First-principles data

BC2V6 (R-3) was studied in r²SCAN, where its ρ_calc equals 5.719 g/cm³, its average nearest-neighbour interatomic distance equals 2.033 Å, its unit-cell parameter a equals 5.018 Å, its cell parameter along the c axis equals 13.60 Å, its mean C–neighbor distance (6 nearest neighbors) equals 2.029 Å and its mean B–neighbor distance (6 nearest neighbors) equals 2.071 Å.
Within r²SCAN+rVV10, CaSnN2 (I-42d) is found to have a ρ_calc of 5.00 g/cm³ and an atomisation energy per atom of 4.43 eV/atom.
Ba2PdLi (R3m) was studied in r²SCAN, where its ρ_calc equals 4.149 g/cm³, its average nearest-neighbour interatomic distance equals 3.039 Å, its unit-cell parameter a equals 4.608 Å, its cell parameter along the c axis equals 25.34 Å and its average of the 3 shortest interatomic distances from the Pd site equals 2.660 Å.
Sn4GeTe4Se (R3m) was studied in r²SCAN+rVV10, where its ρ_calc equals 6.29 g/cm³, its formation energy with respect to competing phases equals 28 meV per atom and its atomisation energy per atom equals 3.32 eV/atom.
Co4Al (I4/m) was studied in r²SCAN, where its ρ_calc equals 7.69 g/cm³, its formation energy with respect to competing phases equals 91 meV per atom, its atomisation energy per atom equals 4.62 eV/atom and its density of states at the Fermi level equals 0.63 per eV per atom.
Mg13In3 (P-6m2) was studied in r²SCAN, where its ρ_calc equals 3.07 g/cm³, its formation energy with respect to competing phases equals 3 meV per atom, its atomisation energy per atom equals 1.92 eV/atom and its density of states at the Fermi level equals 0.39 per eV per atom.
Within r²SCAN+rVV10, CsZr6BCl14 (Cmce) is found to have a ρ_calc of 3.77 g/cm³, a formation energy with respect to competing phases of -41 meV per atom and an atomisation energy per atom of 4.96 eV/atom.
Within r²SCAN+rVV10, CuGa5Se8 (C2) is found to have a ρ_calc of 5.31 g/cm³, a formation energy with respect to competing phases of 0 meV per atom and an atomisation energy per atom of 3.58 eV/atom.